Calculated properties

Compound, Symmetry, Case, Method, Result
orthorhombic C5H4O4, #63, -, r²SCAN+rVV10, density 1.67 g cm⁻³
triclinic KCu2MoCl8, #2, -, r²SCAN+U+rVV10, me*[010] 1.7 m0; electron effective mass at 7° from the normal to the ab plane 9.1 m0; electron effective mass at 2° from the normal to the bc plane 13 m0
monoclinic gallium monosulfide (GaS), #12, at T = 600 K, r²SCAN+rVV10, 50% thermal conductivity accumulation frequency 58 cm^-1; 90% thermal conductivity accumulation frequency 121 cm^-1
triclinic Sr2Cu(SeO3)3, #2, -, HSE06, theoretical energy gap 3.75 eV
orthorhombic Zn5Al3, #65, "(2 2 1) surface plane, top layer Zn5Al3, then Zn5Al3", r2SCAN, work function Φ 4.00 eV
triclinic Nb2S9, #2, "(0 1 -1) surface plane, top layer 3 S, then S, from the bulk band edges", r²SCAN+rVV10, surface EA 3.90 eV
hexagonal CaCuSb, #194, -, r2SCAN, EFG Vzz (Ca) -0.15 ×10²¹ V/m²; Ca quadrupolar asymmetry parameter ηQ 0.00; magnitude of the Ca quadrupole coupling constant 0.148 MHz; frequency of the uppermost Ca NQR line 0.032 MHz; EFG Vzz (Cu) 7.24 ×10²¹ V/m²; Cu quadrupolar asymmetry parameter ηQ 0.00
monoclinic Ba6IrGa, #6, -, r2SCAN, N(EF) 0.75 per eV per atom